First-principles data

ordered Mg₀.₅Hg₀.₂₅Zn₀.₂₅Se (space group P4mm, No. 99)
functional: DFT (r2SCAN)
volume of the conventional unit cell: 179.3 Å³
number of atoms in the cell: 8

TaWC2 (space group P63mc)
functional: DFT (r2SCAN)
volume of the unit cell: 172.5 Å³
number of formula units Z: 4

NbMn3P4O16 (space group Pm)
functional: PBE+U
cell volume V (24 atoms): 313.9 Å³

caesium hexafluorogermanate (space group Fm3̄m, No. 225)
functional: PET-MAD-S 1.6+D3(BJ) (machine-learned potential)
unit-cell volume: 707.6 Å³
number of formula units Z: 4

CaCd2Sb2 (space group P-3m1)
functional: hybrid DFT (HSE06)
unit cell volume (Z = 1): 145.1 Å³

In₅P₃As₂ (space group C2, No. 5)
functional: PET-OMat-S (machine-learned potential)
volume of the unit cell: 553.5 Å³
number of formula units Z: 2

Ag₂BeSnS₄ (space group I4̄, No. 82)
functional: DFT (r2SCAN)
cell volume: 339.7 Å³
number of formula units Z: 2

YbMg₂Sb₂ (space group P3̄m1, No. 164)
functional: DFT (PBEsol)
cell volume V: 137.2 Å³
number of formula units Z: 1

ordered Hg₀.₂₅Zn₀.₇₅Se₀.₇₅Te₀.₂₅ (space group R3m, No. 160)
functional: PET-OMAD-S (machine-learned potential)
volume of the conventional unit cell (hexagonal axes): 606.2 Å³
number of atoms in the cell: 24

LiNaTa₂O₆ (space group R3, No. 146)
functional: DFT (PBE)
unit-cell volume (hexagonal axes): 350.6 Å³
number of formula units Z: 3

MgFeZn (space group Imma, No. 74)
functional: DFT (r2SCAN)
volume of the unit cell (12 atoms): 184.3 Å³
volume per atom: 15.36 Å³

Na₂AgTlBr₂Cl₄ (space group P1, No. 1)
functional: DFT (r2SCAN)
unit cell volume (10 atoms): 266.4 Å³

HfSe₂IBr (space group P1̄, No. 2)
functional: r2SCAN+rVV10
unit-cell volume (10 atoms): 295.6 Å³

Al4Nb3C6 (space group R-3m)
functional: DFT (PBEsol)
cell volume (hexagonal axes, Z = 3): 434.7 Å³

MgNbN₂ (space group I4₁/amd, No. 141)
functional: DFT (r2SCAN)
unit cell volume (16 atoms): 163.8 Å³

Ta₃B₄ (space group Immm, No. 71)
functional: DFT (PBEsol)
unit cell volume (14 atoms): 142.8 Å³

Zr₂S (space group Pnnm, No. 58)
functional: DFT (r2SCAN)
unit-cell volume: 672.1 Å³
number of atoms in the cell: 36

NaBC (space group P6₃/mmc, No. 194)
functional: DFT (r2SCAN)
volume of the unit cell: 56.70 Å³
number of atoms in the cell: 6

HgCdTeSe (space group R3m, No. 160)
functional: r2SCAN+rVV10
unit cell volume (hexagonal axes): 378.8 Å³
number of formula units Z: 3
volume per atom: 31.57 Å³

zincblende Si₀.₅Ge₀.₅
functional: AM05
volume of the unit cell (8 atoms): 170.3 Å³

Ca₂AuZn₆ (space group P3̄m1, No. 164)
functional: SOGGA
cell volume (Z = 1): 160.6 Å³
volume per atom: 17.84 Å³

SnO2 (space group P6222)
functional: DFT (PBE)
conventional cell volume (9 atoms): 209.4 Å³

In2AlF6 (space group C2/m)
functional: DFT (PBEsol)
conventional cell volume (Z = 2): 251.1 Å³
volume per atom: 13.95 Å³

ordered InTe₀.₅Se₀.₅ (space group R3̄m, No. 166)
functional: DFT (PBEsol)
cell volume V (hexagonal axes, 12 atoms): 321.9 Å³
volume per atom: 26.82 Å³